Computed values

1. LaAl3O6 [C2/c, No. 15]: G0W0@r2SCAN (with r2SCAN's spin-orbit coupling added) theoretical spin-orbit-corrected G0W0 minimum direct gap 6.97 eV, theoretical ΔEg (direct minus fundamental, SOC-corrected G0W0) 0.09 eV